First-principles data

TaRuBa2O6 (P4/mmm) by LAK -> calculated energy band gap 0.00 eV
SnSi3 (P3m1), biaxially strained by +2% in the (0001) plane, cell otherwise fixed by r²SCAN -> calculated energy band gap 0.16 eV